Calculated properties

Compound	Space group	Functional	Temperature coefficient of resistance (TCR) at 300 K [% per K]	Specific electrical resistance at 77 K [μΩ cm]	Lowest 8 nm nanowire resistivity among the three axes at 300 K [μΩ cm]	Current-weighted electron mean free path at 300 K [nm]	Drude momentum relaxation time at 300 K [fs]	Electronic thermal conductivity from the Wiedemann–Franz law at 300 K [W m-1 K-1]
CrB-type HfAl	-	r2SCAN	0.36	4.5	20	5.6	8.5	29
Mg₃PdAg₂	P4/mmm, No. 123	r2SCAN	0.35	0.83	13	23	18	170